{"formula": "tetragonal NiVF₄", "sg": "P4̄2₁m, no. 113", "xc": "r²SCAN+U", "density [g/cc]": 4.36, "ΔE vs. competing phases [meV per atom]": 54}
{"formula": "orthorhombic La₂Sn₅", "sg": "Cmmm, no. 65", "xc": "r²SCAN", "density [g/cc]": 7.25, "ΔE vs. competing phases [meV per atom]": -7, "cohesive energy [eV per atom]": 4.09, "electronic density of states at the Fermi level N(EF) [per eV per atom]": 0.36}
{"formula": "orthorhombic InSiPS₂", "sg": "P222, no. 16", "xc": "r²SCAN+rVV10", "density [g/cc]": 3.22, "ΔE vs. competing phases [meV per atom]": 26, "cohesive energy [eV per atom]": 4.00}
{"formula": "cubic Sc₆Mg₂C", "sg": "Fm3̄m, no. 225", "xc": "r²SCAN", "density [g/cc]": 2.78, "ΔE vs. competing phases [meV per atom]": 0, "cohesive energy [eV per atom]": 4.14, "electronic density of states at the Fermi level N(EF) [per eV per atom]": 0.88}
{"formula": "SrCaCrNbO6", "sg": "Pc", "xc": "r²SCAN+U", "density [g/cc]": 5.15, "ΔE vs. competing phases [meV per atom]": 13}
{"formula": "orthorhombic Mo₂Te₃", "sg": "Cmcm, no. 63", "xc": "r²SCAN+rVV10", "density [g/cc]": 7.53, "ΔE vs. competing phases [meV per atom]": 96, "cohesive energy [eV per atom]": 4.10, "electronic density of states at the Fermi level N(EF) [per eV per atom]": 0.53}
{"formula": "a-Si₀.₉₅Y₀.₀₅O₁.₃₄N₀.₄₂₃", "xc": "a learned potential", "density [g/cc]": 2.614, "number density [atoms/nm³]": 74.382, "average cation coordination number": 4.094}
{"formula": "epsilon-Fe₂O₃", "xc": "r²SCAN+U", "density [g/cc]": 4.97, "measured": "Fe2O3 (R-3c): density = 5.1 g/cm³ (293 K)"}
{"formula": "orthorhombic IrAsO₂F₆", "sg": "Cmmm, no. 65", "xc": "HSE06+D3", "density [g/cc]": 4.896, "average distance from each atom to its closest neighbor [Å]": 1.795, "cell length a [Å]": 5.878, "length of lattice vector b [Å]": 8.151, "lattice parameter c [Å]": 5.850, "average As-site bond length (2 nearest neighbors) [Å]": 1.587}
{"formula": "tetragonal TaMo₂", "sg": "I4/mmm, no. 139", "xc": "r²SCAN", "density [g/cc]": 12.65, "ΔE vs. competing phases [meV per atom]": -9, "cohesive energy [eV per atom]": 6.56, "electronic density of states at the Fermi level N(EF) [per eV per atom]": 0.37}
{"formula": "Na2CoP2O7", "sg": "P-421m", "xc": "r²SCAN+U+rVV10", "density [g/cc]": 3.09, "ΔE vs. competing phases [meV per atom]": 14}
{"formula": "orthorhombic Ta₂FeCoCu₄", "sg": "Cmmm, no. 65", "xc": "r²SCAN", "density [g/cc]": 12.07, "average distance from each atom to its closest neighbor [Å]": 2.494, "cell length a [Å]": 4.989, "length of lattice vector b [Å]": 8.073, "lattice parameter c [Å]": 4.992, "average Cu-site bond length (12 nearest neighbors) [Å]": 2.619}
{"formula": "triclinic Ba₄Si₂Se₃S₅", "sg": "P1, no. 1", "xc": "r²SCAN", "density [g/cc]": 4.165, "average distance from each atom to its closest neighbor [Å]": 2.454, "cell length a [Å]": 6.674, "length of lattice vector b [Å]": 6.985, "lattice parameter c [Å]": 9.082, "average distance from Se to the nearest atom [Å]": 2.264}
{"formula": "monoclinic AgTi₂S₄", "sg": "C2/m, no. 12", "xc": "r²SCAN", "density [g/cc]": 4.12}
{"formula": "monoclinic MgB₂O₄", "sg": "P2₁/c, no. 14", "xc": "r²SCAN", "density [g/cc]": 3.29, "ΔE vs. competing phases [meV per atom]": 45, "cohesive energy [eV per atom]": 6.32}
{"formula": "amorphous Sr40Si38Al22 oxide", "xc": "a learned potential", "density [g/cc]": 3.395, "number density [atoms/nm³]": 67.451, "average cation coordination number": 5.188}